We ran HSE06+D3 on Zr3Hf2S7Se3 [Cm] and found that its volume of the unit cell is 717.7 Å³ and its number of formula units Z is 2.

When VN [P-62m] is calculated with vdW-DF-cx, the cell volume (Z = 3) is 54.69 Å³.

We ran PET-MAD-S 1.6 (machine-learned potential) on HfTiN2 [C2] and found that its cell volume V (24 atoms) is 256.0 Å³.

We ran MACE-MPA-0 (machine-learned potential) on GaY2CdO [P4/mmm] and found that its unit cell volume (5 atoms) is 101.5 Å³.

When FeCo2Ni [I-4m2] is calculated with SevenNet-0 (machine-learned potential), the unit cell volume (8 atoms) is 88.63 Å³.

When BC8 Ge is calculated with GFN1-xTB (tight binding), the conventional cell volume (16 atoms) is 361.1 Å³ and the volume per atom is 22.57 Å³.

We ran r²SCAN+D3(BJ)-ATM on HfZnO3 [R3c] and found that its unit cell volume (hexagonal axes, 30 atoms) is 344.3 Å³.

When In6AuCu2Pd3 [R-3] is calculated with DFT (LDA), the unit cell volume (hexagonal axes) is 698.1 Å³ and the number of formula units Z is 3.

We ran PBE+U on NiMg2OF4 [Cmc21] and found that its cell volume V (Z = 4) is 393.3 Å³.

When TaCu [Pm-3m] is calculated with DFT-PBE, the cell volume is 30.41 Å³ and the number of atoms in the cell is 2.

We ran DFT-r2SCAN on NiGe2 [Cmce] and found that its cell volume V (Z = 8) is 355.7 Å³.

When Na2H3F5 [Cm] is calculated with DFT-HSE06, the conventional cell volume (Z = 2) is 236.4 Å³.

We ran DFT-r2SCAN on PaAlBa2O6 [Fm-3m] and found that its unit cell volume (40 atoms) is 566.4 Å³ and its volume per atom is 14.16 Å³.

When HgMgLi2Sb2 [P-4m2] is calculated with DFT-r2SCAN, the volume of the unit cell is 147.6 Å³ and the number of formula units Z is 1.

When EuCa2SbBr3 [P4/mmm] is calculated with r²SCAN+rVV10, the conventional cell volume is 231.9 Å³ and the number of atoms in the cell is 7.

We ran r²SCAN+rVV10 on Si2O3Br2 [Ccc2] and found that its unit cell volume (28 atoms) is 654.6 Å³.